Compound  Symmetry  Case  lab value  Functional  Remark  Result
ScAgBaTe3  Cmcm  -  -  r2SCAN+rVV10  -  B/G 1.86; longitudinal wave velocity 3.47 km/s; shear sound velocity 1.94 km/s; mean sound speed 2.16 km/s; T_Debye 206 K; glass limit of κ_lat 0.42 W m⁻¹ K⁻¹
Ni5Fe2  C2/c  -  -  r²SCAN  -  mass per unit volume 8.79 g/cc; energy above the convex hull of competing phases 74 meV atom⁻¹; cohesive energy of the solid 4.71 eV per atom; D(EF) 0.88 per eV per atom
CaCo2As2  I4/mmm  -  -  PET-OMat-S (machine-learned potential)  -  formation energy per atom -0.60 eV per atom
CrSbS4  C2/m  -  -  r2SCAN+rVV10  -  single-crystal elastic constant C44 61.2 GPa; single-crystal elastic constant C55 15.2 GPa; single-crystal elastic constant C66 8.9 GPa; single-crystal elastic constant C15 -1.1 GPa; single-crystal elastic constant C25 -1.0 GPa; single-crystal elastic constant C35 -23.5 GPa
Sn2Ge3C  Cm  -  -  r²SCAN  -  a-axis lattice constant 13.10 Å; b-axis lattice constant 3.952 Å; c-axis lattice parameter 5.643 Å; mass per unit volume 5.861 g/cc; average distance from each atom to its closest neighbor 2.236 Å; lattice parameter β (conventional cell) 114.9 deg
Cs2PbCrBr6  I4/mmm  -  -  r2SCAN+U+rVV10  -  Cs 5p orbital occupancy per atom 6.0; mean energy of the filled cesium 5p states measured from the valence band edge -8.90 eV; Pb 6s orbital occupancy per atom 1.9; mean energy of the filled lead 6s states measured from the valence band edge -8.22 eV; Pb 6p orbital occupancy per atom 1.4; Cr 3d orbital occupancy per atom 4.6
PtSc2Si  P2_1/m  -  -  r²SCAN  metallic, and in good metals electrons carry most of the heat  B/G 2.06; longitudinal wave velocity 5.19 km/s; shear sound velocity 2.81 km/s; mean sound speed 3.14 km/s; T_Debye 352 K; glass limit of κ_lat 0.85 W m⁻¹ K⁻¹
Zr4InSnC2  P-6m2  -  -  r²SCAN  -  DOS at EF with SOC 0.33 per eV per atom
TaNaN2  R-3m  free carriers (electrons)  -  r2SCAN + spin-orbit coupling  -  900 K Seebeck coefficient when doped to 1e+18 carriers per cubic centimeter -724 μV/K; 900 K Seebeck coefficient when doped to 1e+19 carriers per cubic centimeter -526 μV/K; 900 K Seebeck coefficient when doped to 1e+20 carriers per cubic centimeter -331 μV/K; 900 K Seebeck coefficient when doped to 1e+21 carriers per cubic centimeter -156 μV/K
AlFe6Ti  P4/mmm  -  -  r²SCAN  -  Ti 3d orbital occupancy per atom 3.0; occupied Ti 3d band centre relative to EF -2.34 eV; Fe 3d orbital occupancy per atom 6.8; occupied Fe 3d band centre relative to EF -2.67 eV; Al 3p orbital occupancy per atom 2.6; occupied Al 3p band centre relative to EF -4.05 eV
Ti9C4O2  P-3c1  -  -  r²SCAN  the magnetic order is undecided  largest local moment 0.09 Bohr magnetons; magnetisation μ0M 0.05 T; modulus of the electron spin polarization P(EF) 16 %; energy advantage of parallel spin alignment over the best alternative arrangement 1 meV per magnetic atom
RuCoNiCu2Al5  Amm2  -  -  r²SCAN  -  bulk modulus B 166 GPa
LuY3O6  C2  F on O's site, site 4c at 0.1 0.41 0.49, in the growth that favours it most  -  r2SCAN with HSE06 band edges  -  formation energy for EF in the middle of the band gap -1.38 eV
Zr7C2  P6_3/mmc  -  -  r²SCAN  -  formation energy per atom -0.45 eV per atom
AuTa  P4/mmm  -  -  rMS-RPBEl  -  average DOS within approximately ±0.2 eV of the Fermi level 0.647 states/eV per atom; average Fermi velocity 6.452 10⁵ m/s
amorphous Na2O/Li2O-doped SiO2 (12.3 mol% Na2O and 11.1 mol% Li2O)  -  -  -  r2SCAN+rVV10  a learned potential made the glass  high-frequency dielectric constant 2.26; total static dielectric constant 5.41
BeS  R3m  -  BeS (F-43m): cohesive energy 824 kJ/mol (heats of formation), density 2.4 g/cm³ (298 K)  r²SCAN  -  E_hull 0.0 meV atom⁻¹; cohesive energy of the solid 4.60 eV per atom; mass per unit volume 2.36 g/cc
C6H4N2S3  Cc  -  -  r2SCAN+rVV10  -  bandgap pressure coefficient αP -40.0 meV/GPa; calculated derivative of the band gap with respect to ln V 0.50 eV; calculated aV (lowest direct gap) 0.44 eV; bulk modulus 12.5 GPa
Zr2HfAs2  P4/mbm  -  -  r²SCAN  -  mean Bader basin volume V_Bader of Hf 19.0 Å3; mean Bader basin volume V_Bader of Zr 15.5 Å3; mean Bader basin volume V_Bader of As 22.9 Å3
Al2Ir3Mn(10-10)  P-3m1  slab thickness = 14.7 Å  -  MACE-MPA-0 (machine-learned potential)  -  surface energy per unit area 2.31 J m⁻²
Sn4Mg4Ba3  Immm  -  -  r²SCAN  -  shear modulus 30.7 GPa; E 72.8 GPa; Poisson ratio 0.18; mass per unit volume 4.83 g/cc; bulk modulus 38.3 GPa; universal elastic anisotropy (AU) 0.24
BeAl2SiN4  I-42m  C on N's site  -  r2SCAN with HSE06 band edges  -  unpaired-electron count n_unp at a net charge of +3 0.00; unpaired-electron count n_unp at a net charge of +1 2; unpaired-electron count n_unp at a net charge of 0 1; unpaired-electron count n_unp at a net charge of -1 0.00
C5H9Al3FN2O12P3  P-1  -  -  r2SCAN+rVV10 shifted to the HSE06 gap  -  refractive index extrapolated to infinite wavelength 1.56; electronic dielectric constant 2.44; refractive index at 589 nm 1.57; birefringence Δn at long wavelengths 0.091; refractive-index anisotropy at 589 nm 0.097; Abbe coefficient 59
SrHfO3–BaSnO3 heterointerface, pseudomorphic on BaSnO3(001)  -  -  -  a dielectric-dependent hybrid + spin-orbit coupling  -  valence band offset ΔEv (positive if lower in BaSnO3) 0.031 eV; calculated energy gap of SrHfO3 6.383 eV; calculated energy gap of BaSnO3 3.031 eV